DFT results

1. HfMn4Zn (space group F-43m): DFT-r2SCAN density 10.09 g/cm³, mean distance to the nearest neighbour 2.504 Å, lattice constant a 6.733 Å, mean distance from Mn to its 6 nearest neighbours 2.380 Å
2. Sc11Nb3O24 (space group P1): DFT-r2SCAN density 4.45 g/cm³, energy above competing phases 8 meV/atom, cohesive energy 7.08 eV/atom
3. CsKTlTaSe4 (space group I222): B3PW91 energy of mixing from K2TlTaSe4 and Cs2TlTaSe4 in the I-42m structure 1.764 meV/atom
4. CaAg2RuF8 (space group P2/m): DFT-r2SCAN calculated least direct gap slope with log volume 0.49 eV, log moment slope with log volume 0.22, hydrostatic bulk modulus 20.2 GPa
5. HgGa4As4S (space group R3m), (11-23) surface: DFT-r2SCAN surface energy 0.68 J/m²
6. Cu2Al2TeS3 (space group C2): DFT-r2SCAN volume 20.4 Å³ per atom
7. tetradymite (Bi2Te2S) (space group R-3m), tin atom occupying a bismuth lattice site, at the chemical potential limit most favorable to the defect: r2SCAN+rVV10 with HSE06 band edges (remark: further charges may be stable) formation energy with Fermi level in mid gap 0.43 eV
8. V2CrAl (space group P4/mmm): r2SCAN + SOC orbital moments (spins along c, V) -0.021 μB, orbital moments (spins along a, V) -0.023 μB